DFT results

Crystal	Symmetry	Theory	Lowest plasmon energy (best-conducting or mean polarization) [eV]
Ca$_{5}$Ga$_{2}$N$_{4}$	Cmce	r²SCAN, for the best-conducting or the mean polarisation	1.55
Y$_{2}$BiO$_{2}$	I4/mmm	r²SCAN, for the best-conducting or the mean polarisation	2.31